First-principles data

Q: What does r2SCAN+rVV10 give for MoSe2 on GeBi2Te4?
A: The binding energy between the layers is 15.58 meV/Å² and the interlayer distance is 3.582 Å.

Task: estimate the r2SCAN+rVV10 result for a bilayer with SnSe on top of PbI₂.
Answer: binding energy between the layers 13.1 meV/Å², interlayer distance 3.56 Å and interface dipole 0.0768 eV